DFT results

At the r2SCAN level, monoclinic Sn2ZnBa2 (#12) shows an energy above the ground-state hull of 51 meV atom⁻¹, an E_coh per atom of 3.08 eV atom⁻¹, a DOS at EF of 0.05 per eV per atom, a band-structure Sommerfeld coefficient γ_band of 0.60 mJ/(mol K²), a calculated density of 5.76 g/cm³ and a formation energy E_f calculated with spin–orbit coupling (SOC) of -0.670 eV atom⁻¹.
According to r2SCAN, tetragonal RhHfSc (#129) has an energy above the ground-state hull of 61 meV atom⁻¹, an E_coh per atom of 5.93 eV atom⁻¹, a DOS at EF of 0.60 per eV per atom, a band-structure Sommerfeld coefficient γ_band of 4.20 mJ/(mol K²), a calculated density of 9.56 g/cm³ and a formation energy E_f calculated with spin–orbit coupling (SOC) of -0.657 eV atom⁻¹.
At the r2SCAN level, KPa2S3 (P63/mmc) shows an energy above the ground-state hull of 0.0 meV atom⁻¹, an E_coh per atom of 5.54 eV atom⁻¹, a DOS at EF of 0.53 per eV per atom, a band-structure Sommerfeld coefficient γ_band of 7.56 mJ/(mol K²), a calculated density of 6.89 g/cm³ and a formation energy E_f calculated with spin–orbit coupling (SOC) of -1.810 eV atom⁻¹.
At the r2SCAN level, tetragonal RuRh3Sr8O16 (#82) shows an energy above the ground-state hull of 0.0 meV atom⁻¹, an E_coh per atom of 5.21 eV atom⁻¹, a DOS at EF of 0.25 per eV per atom, a band-structure Sommerfeld coefficient γ_band of 16.8 mJ/(mol K²) and a calculated density of 5.91 g/cm³.
According to r2SCAN, tetragonal Ru4Zr5Mg (#123) has an energy above the ground-state hull of 38 meV atom⁻¹, an E_coh per atom of 6.08 eV atom⁻¹, a DOS at EF of 0.26 per eV per atom, a band-structure Sommerfeld coefficient γ_band of 6.2 mJ/(mol K²) and a calculated density of 8.09 g/cm³.
According to r2SCAN, Zr2Se (P4/nmm) has an energy above the ground-state hull of 72 meV atom⁻¹, an E_coh per atom of 5.62 eV atom⁻¹, a DOS at EF of 0.48 per eV per atom, a band-structure Sommerfeld coefficient γ_band of 3.39 mJ/(mol K²) and a calculated density of 6.70 g/cm³.
At the r2SCAN level, orthorhombic Ga4IrLa (#63) shows an energy above the ground-state hull of 49 meV atom⁻¹, an E_coh per atom of 4.41 eV atom⁻¹, a DOS at EF of 0.31 per eV per atom, a band-structure Sommerfeld coefficient γ_band of 4.32 mJ/(mol K²), a calculated density of 8.78 g/cm³ and a formation energy E_f calculated with spin–orbit coupling (SOC) of -0.667 eV atom⁻¹.
According to r2SCAN+rVV10, rhombohedral YbCaAsCl (#160) has an energy above the ground-state hull of 57 meV atom⁻¹, an E_coh per atom of 4.12 eV atom⁻¹, a DOS at EF of 0.38 per eV per atom, a band-structure Sommerfeld coefficient γ_band of 3.56 mJ/(mol K²), a calculated density of 5.36 g/cm³ and a formation energy E_f calculated with spin–orbit coupling (SOC) of -1.904 eV atom⁻¹.
According to r2SCAN, rhombohedral RhNi2Sc4 (#166) has an energy above the ground-state hull of 36 meV atom⁻¹, an E_coh per atom of 4.96 eV atom⁻¹, a DOS at EF of 0.49 per eV per atom, a band-structure Sommerfeld coefficient γ_band of 8.05 mJ/(mol K²) and a calculated density of 5.33 g/cm³.
At the r2SCAN level, cubic InAuPdZr (#216) shows an energy above the ground-state hull of 37 meV atom⁻¹, an E_coh per atom of 4.55 eV atom⁻¹, a DOS at EF of 0.40 per eV per atom, a band-structure Sommerfeld coefficient γ_band of 3.80 mJ/(mol K²), a calculated density of 11.38 g/cm³ and a formation energy E_f calculated with spin–orbit coupling (SOC) of -0.657 eV atom⁻¹.
According to r2SCAN, monoclinic ZnAg4Y (#12) has an energy above the ground-state hull of 84 meV atom⁻¹, an E_coh per atom of 2.99 eV atom⁻¹, a DOS at EF of 0.37 per eV per atom, a band-structure Sommerfeld coefficient γ_band of 5.22 mJ/(mol K²) and a calculated density of 8.50 g/cm³.
At the r2SCAN level, orthorhombic Sm2Li2Ge3 (#63) shows an energy above the ground-state hull of 0.0 meV atom⁻¹, a DOS at EF of 0.18 per eV per atom, a band-structure Sommerfeld coefficient γ_band of 2.94 mJ/(mol K²) and a calculated density of 6.35 g/cm³.
According to r2SCAN, orthorhombic Ir6RhW5 (#71) has an energy above the ground-state hull of 49 meV atom⁻¹, an E_coh per atom of 7.61 eV atom⁻¹, a DOS at EF of 0.50 per eV per atom, a band-structure Sommerfeld coefficient γ_band of 14.3 mJ/(mol K²), a calculated density of 20.44 g/cm³ and a formation energy E_f calculated with spin–orbit coupling (SOC) of -0.265 eV atom⁻¹.
According to r2SCAN, rhombohedral PtBa2Li2O6 (#166) has an energy above the ground-state hull of 54 meV atom⁻¹, an E_coh per atom of 4.59 eV atom⁻¹, a DOS at EF of 0.35 per eV per atom, a band-structure Sommerfeld coefficient γ_band of 9.0 mJ/(mol K²), a calculated density of 6.59 g/cm³ and a formation energy E_f calculated with spin–orbit coupling (SOC) of -1.886 eV atom⁻¹.
According to r2SCAN, orthorhombic Zn3NiY2 (#25) has an energy above the ground-state hull of 36 meV atom⁻¹, an E_coh per atom of 3.29 eV atom⁻¹, a DOS at EF of 0.70 per eV per atom, a band-structure Sommerfeld coefficient γ_band of 9.84 mJ/(mol K²) and a calculated density of 6.23 g/cm³.
According to r2SCAN, rhombohedral Ga4Cu2PdSr (#166) has an energy above the ground-state hull of 100 meV atom⁻¹, an E_coh per atom of 3.49 eV atom⁻¹, a DOS at EF of 0.32 per eV per atom, a band-structure Sommerfeld coefficient γ_band of 6.00 mJ/(mol K²) and a calculated density of 6.92 g/cm³.
According to r2SCAN, tetragonal Pt2RuTa (#139) has an energy above the ground-state hull of 79 meV atom⁻¹, an E_coh per atom of 6.98 eV atom⁻¹, a DOS at EF of 0.44 per eV per atom, a band-structure Sommerfeld coefficient γ_band of 4.20 mJ/(mol K²), a calculated density of 18.33 g/cm³ and a formation energy E_f calculated with spin–orbit coupling (SOC) of -0.575 eV atom⁻¹.
According to r2SCAN, tetragonal Sn2InPd9 (#123) has an energy above the ground-state hull of 12 meV atom⁻¹, an E_coh per atom of 4.31 eV atom⁻¹, a DOS at EF of 0.56 per eV per atom, a band-structure Sommerfeld coefficient γ_band of 16.0 mJ/(mol K²), a calculated density of 11.32 g/cm³ and a formation energy E_f calculated with spin–orbit coupling (SOC) of -0.485 eV atom⁻¹.
At the r2SCAN level, monoclinic PdBaSi (#14) shows an energy above the ground-state hull of 43 meV atom⁻¹, an E_coh per atom of 4.36 eV atom⁻¹, a DOS at EF of 0.37 per eV per atom, a band-structure Sommerfeld coefficient γ_band of 2.61 mJ/(mol K²) and a calculated density of 5.82 g/cm³.
According to r2SCAN, monoclinic PdMg2Sr2 (#15) has an energy above the ground-state hull of 78 meV atom⁻¹, an E_coh per atom of 2.50 eV atom⁻¹, a DOS at EF of 0.62 per eV per atom, a band-structure Sommerfeld coefficient γ_band of 7.30 mJ/(mol K²) and a calculated density of 3.64 g/cm³.
According to r2SCAN, SmNiIn (P-62m) has an energy above the ground-state hull of 3 meV atom⁻¹, a DOS at EF of 0.94 per eV per atom, a band-structure Sommerfeld coefficient γ_band of 6.69 mJ/(mol K²) and a calculated density of 8.64 g/cm³.
At the r2SCAN level, orthorhombic FeVHf (#38) shows an energy above the ground-state hull of 10 meV atom⁻¹, an E_coh per atom of 5.38 eV atom⁻¹, a DOS at EF of 0.74 per eV per atom, a band-structure Sommerfeld coefficient γ_band of 5.22 mJ/(mol K²), a calculated density of 10.35 g/cm³ and a formation energy E_f calculated with spin–orbit coupling (SOC) of -0.150 eV atom⁻¹.
According to r2SCAN, trigonal Al6Ta10B (#162) has an energy above the ground-state hull of 31 meV atom⁻¹, an E_coh per atom of 6.66 eV atom⁻¹, a DOS at EF of 0.59 per eV per atom, a band-structure Sommerfeld coefficient γ_band of 23.8 mJ/(mol K²), a calculated density of 11.89 g/cm³ and a formation energy E_f calculated with spin–orbit coupling (SOC) of -0.362 eV atom⁻¹.
According to r2SCAN, Ca3MnNb3N8 (R-3m) has an energy above the ground-state hull of 62 meV atom⁻¹, an E_coh per atom of 5.64 eV atom⁻¹, a DOS at EF of 0.17 per eV per atom, a band-structure Sommerfeld coefficient γ_band of 5.9 mJ/(mol K²) and a calculated density of 5.06 g/cm³.